Computed values

Within HSE06 with spin-orbit coupling where it matters, averaged at 300 K, over all directions, InGe3Te (R-3m, rhombohedral) (carriers: both) is found to have an avg. mh* at the HSE06 level of 0.23 m0.

Within HSE06 with spin-orbit coupling where it matters, averaged at 300 K, over all directions, Ge5S18 (P2) (carriers: holes) is found to have an avg. mh* at the HSE06 level of 1.07 m0.

Within HSE06 with spin-orbit coupling where it matters, averaged at 300 K, over all directions, Cu3Ga3Si5P8S4 (I-4, tetragonal) is found to have an avg. mh* at the HSE06 level of 0.84 m0.